| Crystal | Space group | Functional | Remark | Magnetization M [Bohr magnetons per atom] |
|---|---|---|---|---|
| KLuCdF6 | P-3, #147 | r2SCAN | - | 0.00 |
| NdMnNiGe2 | I-4m2, #119 | r2SCAN | 4f moments left out | 0.83 |
| rubidium tetrachloroplatinate | P4/mmm, #123 | r2SCAN+rVV10 | - | 0.00 |
| Ba(N3)2 | P21/m | r2SCAN | - | 0.00 |
| TaI3Br2 | P63/mmc, #194 | optB86b-vdW | - | 0.00 |
| YFe2Al10 | Cmcm | PBEsol | - | 0.00 |
| YAgAl2 | R-3m, #166 | r2SCAN | - | 0.00 |
| ScSCl | Pmmn | r2SCAN | - | 0.00 |